DFT results

Compound & Space group & Case & Functional & Result \\
\hline
K2TlRhF6 & Fm-3m & - & r²SCAN + spin-orbit coupling & valence-band ΔSO 0.24 eV; valence-band spin-splitting energy 0.00 meV; valence-band linear Rashba/Dresselhaus spin-splitting coefficient 0.00 eV Å; energy separation of the spin-split conduction bands 0.00 meV; linear spin-splitting coefficient of the conduction band 0.00 eV Å \\
In2Br4ICl & Cm & on the lattice of Sc2Br4ICl & MACE-MPA-0+D3(BJ) (machine-learned potential) & lowest optical-branch frequency at the BZ center (negative for an imaginary mode) 46.85 cm-1 \\